Simulation summary

Formula & Symmetry & Theory & Effective mass of electrons [m_0] \\
\hline
As$_{2}$OS$_{2}$ & P$\bar{1}$ & r2SCAN+rVV10 & 0.62 \\